Calculated properties

We ran DFT (r2SCAN) on Sr2AcNpN4 (P2/m) and found that its electron density of states mass is 0.71 m_e, its effective density of conduction states at 300 K is 1.5e+19 per cm³, its distance to the next conduction band of its spin is 0.35 eV, its hole mass is 4.5 m_e, its hole density of states mass is 6.8 m_e and its effective density of valence states at 300 K is 4.4e+20 per cm³.
When BiGaTeO6 (P312) is calculated with DFT (r2SCAN), the electron density of states mass is 0.54 m_e, the effective density of conduction states at 300 K is 1e+19 per cm³, the distance to the next conduction band is 1.73 eV, the hole mass is 0.67 m_e, the hole density of states mass is 1.0 m_e and the effective density of valence states at 300 K is 2.7e+19 per cm³.
When SrCaCdF6 (P-31c) is calculated with DFT (r2SCAN), the electron density of states mass is 0.61 m_e, the effective density of conduction states at 300 K is 1.2e+19 per cm³, the distance to the next conduction band is 1.09 eV, the hole mass is 18 m_e, the hole density of states mass is 26 m_e and the effective density of valence states at 300 K is 3.3e+21 per cm³.
We ran DFT (r2SCAN) on monoclinic BiSr2SbO6 (C2/m) and found that its electron density of states mass is 0.45 m_e, its effective density of conduction states at 300 K is 7.7e+18 per cm³, its distance to the next conduction band is 1.99 eV, its hole mass is 1.1 m_e, its hole density of states mass is 2.7 m_e and its effective density of valence states at 300 K is 1.1e+20 per cm³.